Simulation summary

ordered Zr2Ga2.5Al0.5 (P4/m) by r2SCAN → ε_2 at 0.5 eV excluding the intraband (Drude) term 57, ε_2 at 0.75 eV excluding the intraband (Drude) term 41, ε_2 at 1 eV excluding the intraband (Drude) term 29, ε_2 at 1.25 eV excluding the intraband (Drude) term 24, ε_2 at 1.5 eV excluding the intraband (Drude) term 25, ε_2 at 2 eV excluding the intraband (Drude) term 21